BeBON (R3m), temperature: 300, grain: 20
functional: DFT-HSE06
phonon thermal conductivity in the direction of highest conductivity at 300 K from HSE06 Boltzmann transport calculations: 534.35 W/mK
mean phonon thermal conductivity κph at 300 K for isotopically pure material (Boltzmann transport, HSE06): 541.99 W/mK
4ph share of the total scattering rate of heat-carrying phonons at 300 K (HSE06 phonon BTE): 2.8 %
mean free path above which phonons carry half of the heat at 300 K (Boltzmann transport, HSE06): 159.8 nm
300 K lattice thermal conductivity (LTC) along a from the Peierls–Boltzmann equation using HSE06: 534.35 W/mK
lattice thermal conductivity κb at 300 K from HSE06 BTE calculations: 534.35 W/mK

ordered Sn₀.₅Ge₀.₅O₂ (Cmmm, orthorhombic), temperature: 300
functional: DFT-HSE06
phonon thermal conductivity in the direction of highest conductivity at 300 K from HSE06 Boltzmann transport calculations: 40.22 W/mK
mean phonon thermal conductivity κph at 300 K for isotopically pure material (Boltzmann transport, HSE06): 34.71 W/mK
4ph share of the total scattering rate of heat-carrying phonons at 300 K (HSE06 phonon BTE): 3.3 %
mean free path above which phonons carry half of the heat at 300 K (Boltzmann transport, HSE06): 69.1 nm
300 K lattice thermal conductivity (LTC) along a from the Peierls–Boltzmann equation using HSE06: 25.85 W/mK
lattice thermal conductivity κb at 300 K from HSE06 BTE calculations: 34.13 W/mK

CdGa₄Sb₄S (R3m, rhombohedral), temperature: 300
functional: DFT-HSE06
phonon thermal conductivity in the direction of highest conductivity at 300 K from HSE06 Boltzmann transport calculations: 13.10 W/mK
mean phonon thermal conductivity κph at 300 K for isotopically pure material (Boltzmann transport, HSE06): 11.94 W/mK
4ph share of the total scattering rate of heat-carrying phonons at 300 K (HSE06 phonon BTE): 14.1 %
mean free path above which phonons carry half of the heat at 300 K (Boltzmann transport, HSE06): 151.4 nm
300 K lattice thermal conductivity (LTC) along a from the Peierls–Boltzmann equation using HSE06: 13.10 W/mK
lattice thermal conductivity κb at 300 K from HSE06 BTE calculations: 13.10 W/mK

LaNdAl2O6 (R32), temperature: 300
functional: DFT-HSE06
phonon thermal conductivity in the direction of highest conductivity at 300 K from HSE06 Boltzmann transport calculations: 8.32 W/mK
mean phonon thermal conductivity κph at 300 K for isotopically pure material (Boltzmann transport, HSE06): 6.58 W/mK
4ph share of the total scattering rate of heat-carrying phonons at 300 K (HSE06 phonon BTE): 12.0 %
mean free path above which phonons carry half of the heat at 300 K (Boltzmann transport, HSE06): 3.2 nm
300 K lattice thermal conductivity (LTC) along a from the Peierls–Boltzmann equation using HSE06: 5.69 W/mK
lattice thermal conductivity κb at 300 K from HSE06 BTE calculations: 5.69 W/mK

VO (Pmmn, orthorhombic), temperature: 300
functional: DFT-HSE06
remark: without scattering by spins
phonon thermal conductivity in the direction of highest conductivity at 300 K from HSE06 Boltzmann transport calculations: 64.70 W/mK
mean phonon thermal conductivity κph at 300 K for isotopically pure material (Boltzmann transport, HSE06): 54.82 W/mK
300 K lattice thermal conductivity (LTC) along a from the Peierls–Boltzmann equation using HSE06: 64.70 W/mK
lattice thermal conductivity κb at 300 K from HSE06 BTE calculations: 53.35 W/mK
lattice thermal conductivity along the c axis at 300 K (BTE, HSE06): 46.31 W/mK

MgSc₂Te₄ (C2/m, monoclinic), temperature: 300
functional: DFT-HSE06
phonon thermal conductivity in the direction of highest conductivity at 300 K from HSE06 Boltzmann transport calculations: 3.70 W/mK
mean phonon thermal conductivity κph at 300 K for isotopically pure material (Boltzmann transport, HSE06): 2.86 W/mK
four-phonon contribution to the total scattering rate of heat-carrying phonons at 300 K (HSE06): 5.67 %
mean free path above which phonons carry half of the heat at 300 K (Boltzmann transport, HSE06): 29.0 nm
300 K lattice thermal conductivity (LTC) along a from the Peierls–Boltzmann equation using HSE06: 2.08 W/mK
lattice thermal conductivity κb at 300 K from HSE06 BTE calculations: 3.70 W/mK

BaLa₄Si₃O₁₃ (P6₃, hexagonal), temperature: 300
functional: DFT-HSE06
phonon thermal conductivity in the direction of highest conductivity at 300 K from HSE06 Boltzmann transport calculations: 1.39 W/mK
mean phonon thermal conductivity κph at 300 K for isotopically pure material (Boltzmann transport, HSE06): 1.40 W/mK
4ph share of the total scattering rate of heat-carrying phonons at 300 K (HSE06 phonon BTE): 21.0 %
mean free path above which phonons carry half of the heat at 300 K (Boltzmann transport, HSE06): 18.5 nm
300 K lattice thermal conductivity (LTC) along a from the Peierls–Boltzmann equation using HSE06: 1.39 W/mK
lattice thermal conductivity κb at 300 K from HSE06 BTE calculations: 1.39 W/mK

HfSnO₄ (P2/c, monoclinic), temperature: 300
functional: DFT-HSE06
phonon thermal conductivity in the direction of highest conductivity at 300 K from HSE06 Boltzmann transport calculations: 18.78 W/mK
mean phonon thermal conductivity κph at 300 K for isotopically pure material (Boltzmann transport, HSE06): 16.72 W/mK
4ph share of the total scattering rate of heat-carrying phonons at 300 K (HSE06 phonon BTE): 2.7 %
mean free path above which phonons carry half of the heat at 300 K (Boltzmann transport, HSE06): 78.4 nm
300 K lattice thermal conductivity (LTC) along a from the Peierls–Boltzmann equation using HSE06: 17.55 W/mK
lattice thermal conductivity κb at 300 K from HSE06 BTE calculations: 13.51 W/mK

Ta₂O₅ (Pmmn, orthorhombic)
functional: DFT-HSE06
phonon thermal conductivity in the direction of highest conductivity at 300 K from HSE06 Boltzmann transport calculations: 19.04 W/mK